Computed values

compound  symmetry  method  long-wavelength refractive index  optical permittivity ε_opt  refractive index at 589 nm  birefringence Δn at long wavelengths  Δn(589 nm)  direct optical absorption onset E_onset at 1 μm⁻¹ [eV]
CaGa2P2  P6_3/mmc  r2SCAN shifted to the HSE06 gap  3.19  10.2  3.71  0.107  0.364  1.82